According to vdW-DF3-opt2, Zn2SeS (space group P-4m2) has a mixing enthalpy with respect to F-43m ZnS and F-43m ZnSe of 10.07 meV/atom.